Calculated properties

[DFT-r2SCAN] YCu₄Zn₈ [I4/mmm]: Fermi-level DOS projected onto Y 4d orbitals (per eV per Y atom) = 1.42, Fermi-level DOS projected onto Cu 3d orbitals (per eV per Cu atom) = 0.13, Fermi-level DOS projected onto Zn 3d orbitals (per eV per Zn atom) = 0.009
[DFT-r2SCAN] Ge₅SeS₄ [C2/m]: Fermi-level DOS projected onto Ge 4s orbitals (per eV per Ge atom) = 0.00, Fermi-level DOS projected onto Ge 4p orbitals (per eV per Ge atom) = 0.003, Fermi-level DOS projected onto Se 4p orbitals (per eV per Se atom) = 0.00, Fermi-level DOS projected onto S 3p orbitals (per eV per S atom) = 0.00
[DFT-r2SCAN] RhPt₃B [Immm]: Fermi-level DOS projected onto Rh 4d orbitals (per eV per Rh atom) = 1.42, Fermi-level DOS projected onto Pt 5d orbitals (per eV per Pt atom) = 0.89, Fermi-level DOS projected onto B 2p orbitals (per eV per B atom) = 0.11
[r²SCAN+rVV10] CaPt₂Bi₂ [P2₁/m]: Fermi-level DOS projected onto Ca 3d orbitals (per eV per Ca atom) = 0.21, Fermi-level DOS projected onto Pt 5d orbitals (per eV per Pt atom) = 0.30, Fermi-level DOS projected onto Bi 6s orbitals (per eV per Bi atom) = 0.042, Fermi-level DOS projected onto Bi 6p orbitals (per eV per Bi atom) = 0.51
[DFT-r2SCAN] Sc₅BeAl₄ [P4/mmm]: Fermi-level DOS projected onto Sc 3d orbitals (per eV per Sc atom) = 0.57, Fermi-level DOS projected onto Al 3p orbitals (per eV per Al atom) = 0.11
[DFT-r2SCAN] Hf₂SbAs [P6₃/mmc]: Fermi-level DOS projected onto Hf 5d orbitals (per eV per Hf atom) = 0.42, Fermi-level DOS projected onto Sb 5s orbitals (per eV per Sb atom) = 0.005, Fermi-level DOS projected onto Sb 5p orbitals (per eV per Sb atom) = 0.032, Fermi-level DOS projected onto As 4s orbitals (per eV per As atom) = 0.001, Fermi-level DOS projected onto As 4p orbitals (per eV per As atom) = 0.021
[DFT-r2SCAN] La₂Rh₄Sn₃As [P-4m2]: Fermi-level DOS projected onto As 4p orbitals (per eV per As atom) = 0.17
[DFT-r2SCAN] Ta3V3Pt2 [R32]: Fermi-level DOS projected onto Ta 5d orbitals (per eV per Ta atom) = 0.44, Fermi-level DOS projected onto V 3d orbitals (per eV per V atom) = 1.25, Fermi-level DOS projected onto Pt 5d orbitals (per eV per Pt atom) = 0.28
[DFT-r2SCAN] Zr₂Cu₃Ga [Fmmm]: Fermi-level DOS projected onto Zr 4d orbitals (per eV per Zr atom) = 1.20, Fermi-level DOS projected onto Cu 3d orbitals (per eV per Cu atom) = 0.16, Fermi-level DOS projected onto Ga 4s orbitals (per eV per Ga atom) = 0.038, Fermi-level DOS projected onto Ga 4p orbitals (per eV per Ga atom) = 0.56
[DFT-r2SCAN] Pd3Ge [Pnma]: Fermi-level DOS projected onto Pd 4d orbitals (per eV per Pd atom) = 0.14, Fermi-level DOS projected onto Ge 4s orbitals (per eV per Ge atom) = 0.048, Fermi-level DOS projected onto Ge 4p orbitals (per eV per Ge atom) = 0.18
[DFT-r2SCAN] Ca₃MgCu [P2₁/m]: Fermi-level DOS projected onto Ca 3d orbitals (per eV per Ca atom) = 0.69, Fermi-level DOS projected onto Cu 3d orbitals (per eV per Cu atom) = 0.057
[DFT-r2SCAN] Sr₃PdAu₃ [C2/m]: Fermi-level DOS projected onto Sr 4d orbitals (per eV per Sr atom) = 0.42, Fermi-level DOS projected onto Pd 4d orbitals (per eV per Pd atom) = 0.15, Fermi-level DOS projected onto Au 5d orbitals (per eV per Au atom) = 0.042
[DFT-r2SCAN] Ca₂LaRhO₆ [P2₁/c]: Fermi-level DOS projected onto Ca 3d orbitals (per eV per Ca atom) = 0.017, Fermi-level DOS projected onto La 5d orbitals (per eV per La atom) = 0.036, Fermi-level DOS projected onto La 4f orbitals (per eV per La atom) = 0.014, Fermi-level DOS projected onto Rh 4d orbitals (per eV per Rh atom) = 0.79, Fermi-level DOS projected onto O 2p orbitals (per eV per O atom) = 0.11
[DFT-r2SCAN] NbFe₂Pd₆ [C2/m]: Fermi-level DOS projected onto Nb 4d orbitals (per eV per Nb atom) = 1.14, Fermi-level DOS projected onto Fe 3d orbitals (per eV per Fe atom) = 0.86, Fermi-level DOS projected onto Pd 4d orbitals (per eV per Pd atom) = 0.28
[DFT-r2SCAN] Ni6AuZn5 [P2/m]: Fermi-level DOS projected onto Ni 3d orbitals (per eV per Ni atom) = 0.40, Fermi-level DOS projected onto Au 5d orbitals (per eV per Au atom) = 0.15, Fermi-level DOS projected onto Zn 3d orbitals (per eV per Zn atom) = 0.010
[DFT-r2SCAN] Y₅NiRh₄ [P4/mmm]: Fermi-level DOS projected onto Y 4d orbitals (per eV per Y atom) = 0.35, Fermi-level DOS projected onto Ni 3d orbitals (per eV per Ni atom) = 0.58, Fermi-level DOS projected onto Rh 4d orbitals (per eV per Rh atom) = 0.39